MoMnCuO<sub>5</sub> (C2/c)
functional: r2SCAN+U
cell volume V (32 atoms): 418.9 Å³

Ti4Ni4Si3Ge (Pm)
functional: PBE
volume of the conventional unit cell (12 atoms): 161.2 Å³
volume per atom: 13.43 Å³